sodium nickel dioxide (space group Pmmn) | r2SCAN+U | conventional cell volume (8 atoms): 79.28 Å³